First-principles data

According to HSE, Ga₄PAsSb₂ (Pmm2) has a longest As–neighbour distance in the first coordination sphere of 2.517 Å.
According to r²SCAN, BiBa₃As₄ (Immm) (uniaxial strain ε = +1.5% along [001]) has a longest As–neighbour distance in the first coordination sphere of 2.446 Å and a ⟨ε⊥⟩ of -0.443 %.